Computed values

The (021) surface of Sn3WO6 (P-1) was studied in DFT-r2SCAN, where its surface energy equals 0.18 J/m2.

Within HSE06 + spin-orbit coupling, AlAs0.375Sb0.625/In0.125Al0.875As0.9375Sb0.0625 on InP(001) is found to have an electron barrier from the first layer into the second of -0.211 eV, a hole barrier from the first layer into the second of 0.425 eV, a computed first layer's gap of 1.414 eV and a computed second layer's gap of 1.627 eV.

CdNbCu4 (F-43m) was studied in r2SCAN-L, where its energy of formation equals 0.12 eV/atom.

Within DFT-r2SCAN, RbGeB3O7 (Pna21) is found to have an energy above hull of 0.0 meV/atom, a cohesive energy of 5.99 eV/atom and a density of 3.23 g/cm³.

Within DFT-r2SCAN, Ca4MgAu (F-43m) is found to have a states at the Fermi level of 0.92 per eV per atom.

Sr2LuReO6 (P-1) was studied in DFT-HSE06, where its computed band gap equals 1.02 eV.

Within r2SCAN+U and HSE06, BaSr2CrF8 (P-1) is found to have a highest polar longitudinal frequency of 522 cm-1.

CaRh2GaGe (I4mm) was studied in DFT-r2SCAN, where its permittivity at 633 nm (ε1) equals -0.75 and its permittivity at 633 nm (ε2) equals 18.

GdAuOSe (Cmme) was studied in DFT-r2SCAN, where its computed band gap equals 0.92 eV.

Ba4SrAu2O8 (I4/mmm) was studied in DFT-r2SCAN, where its volume equals 17.0 Å³/atom.

Within DFT-HSE06, the (110) surface of Hf4ZrC5 (I4/m) (20.7 Å film) (remark: doubtful: it includes the strain energy of another functional's geometry) is found to have a surface energy of 2.85 J/m2.

Within DFT-r2SCAN, Ti2NbAuC (P4/mmm) is found to have a states at the Fermi level per eV per atom of its element (Ti 3d) of 1.23, a states at the Fermi level per eV per atom of its element (Nb 4d) of 1.02, a states at the Fermi level per eV per atom of its element (Au 5d) of 0.17 and a states at the Fermi level per eV per atom of its element (C 2p) of 0.049.

A Ga self-interstitial (Ga_i) in Pr4Ga2O9 (P21/c) (in the growth that favours it most) was studied in r2SCAN with HSE06 band edges (remark: further charges may be stable), where its formation energy with Fermi level at valence band top (charge +3) equals -7.70 eV, its formation energy with Fermi level at valence band top (charge +2) equals -4.72 eV and its formation energy with Fermi level at valence band top (charge +1) equals -2.20 eV.

Within DFT-r2SCAN, LaPd4CuIn2 (R-3m) is found to have a mean Bader charge (La) of 1.58 e, a mean Bader charge (Pd) of -0.70 e, a mean Bader charge (Cu) of 0.19 e and a mean Bader charge (In) of 0.52 e.

Zn2W3O8 (P213) was studied in r2SCAN+U, where its density equals 8.81 g/cm³ and its energy above competing phases equals 117 meV/atom.

V6GaSn (Pm-3) was studied in DFT-r2SCAN, where its plasma frequency equals 1.99 eV, its rms Fermi velocity equals 1.58 ×10⁵ m/s and its resistivity times mean free path equals 21.4 ×10⁻¹⁶ Ω m².

La6Ru2Zn (C2/m) was studied in DFT-r2SCAN, where its reflectance (450 nm) equals 58 %, its reflectance (550 nm) equals 59 %, its reflectance (633 nm) equals 58 % and its reflectance (650 nm) equals 57 %.

Ni3Cd on an a-Al2O3 substrate was studied in r2SCAN with HSE06 band edges (remark: a learned potential made the glass; doubtful), where its hole barrier equals 4.193 eV.

Within r2SCAN with HSE06 band edges, an O self-interstitial (O_i) in Na2UO2(P2O7) (Pna21) (in the growth that favours it most) is found to have a formation energy with Fermi level in mid gap of 2.60 eV.

Electrons as charge carriers in Ti2TeSe6 (C2/m) was studied in r2SCAN + spin-orbit coupling (remark: The undoped crystal's own electrons and holes change the coefficient by 10 μV/K or more up to 10¹⁹ per cm³ at 300 K, up to 10²⁰ at 600 K and up to 10²¹ at 900 K, and the second set's often at heavier doping and lower temperature too. Those values, of which some even have their sign reversed, hang on the gap, and on giving electrons and holes the same relaxation time. r2SCAN usually makes a gap too narrow. HSE06 gives these bands a gap of 0.38 eV), where its Seebeck coefficient at 600 K (doping 1e+18 per cm³) equals 6 μV/K, its Seebeck coefficient at 600 K (doping 1e+19 per cm³) equals -13 μV/K, its Seebeck coefficient at 600 K (doping 1e+20 per cm³) equals -152 μV/K and its Seebeck coefficient at 600 K (doping 1e+21 per cm³) equals -139 μV/K.

Within DFT-r2SCAN, tetragonal Fe2B (I4/mcm) is found to have a shear modulus of 138 GPa.

Ti3RuSe6 (R-3) was studied in DFT-r2SCAN, where its magnetisation equals 0.049 T and its spin polarisation at Fermi level equals 9 %.

MnSi4P4 (P1) was studied in DFT-r2SCAN, where its elastic constant (C45) equals 11.7 GPa, its elastic constant (C46) equals -15.2 GPa and its elastic constant (C56) equals -4.2 GPa.

Within DFT-HSE06, Y2ScInS6 (R3) is found to have an electronic permittivity of 6.13, a refractive index of 2.48, a birefringence of 0.007, a reflectance below the gap of 0.180 and an electronic polarisability of 35.4 Å³ per formula unit.

Within r2SCAN+rVV10, NaAgMgBr4 (Imma) is found to have an energy of formation of -1.33 eV/atom.

Within DFT-r2SCAN, Al5O6(BO3) (Cmc21) is found to have an electron Frohlich coupling of 2.09, an electron polaron binding of 194 meV, an electron polaron mass of 0.75 m_e, a hole Frohlich coupling of 10.8 and a mean longitudinal polar phonon of 90 meV.

La6SnBi2Te3 (C2/m) was studied in r2SCAN+rVV10, where its energy of formation equals -1.55 eV/atom.

Sc4Sb2N (I4/mmm) was studied in DFT-r2SCAN, where its magnetisation equals 0.10 T and its spin polarisation at Fermi level equals -35 %.

Within DFT-r2SCAN, SrCu2Zn2 (C2/c) is found to have an interband ε2 (3 eV) of 5.4 and an interband ε2 (5 eV) of 3.8.

Within DFT-r2SCAN, the (01-12) facet of Y5Hf3N8 (R-3m) is found to have an adsorption energy of whole H2 in r2SCAN of -0.11 eV.

Within DFT-r2SCAN, Hf2PtAu6 (C2/m) is found to have a reflectance (450 nm) of 49 %, a reflectance (550 nm) of 50 %, a reflectance (633 nm) of 52 % and a reflectance (650 nm) of 52 %.

CdZn2In2O6 (R3m) was studied in DFT-r2SCAN (remark: without LO-TO splitting), where its top optical phonon equals 675 cm-1.